Task: estimate the DFT-PBE result for Al3 Ir1 (No. 194).
Answer: volume of the unit cell 124.6 Å³ and number of formula units Z 2

Task: estimate the DFT-r2SCAN result for Ni3S2 (P-421m).
Answer: volume of the unit cell (Z = 2) 133.4 Å³ and volume per atom 13.34 Å³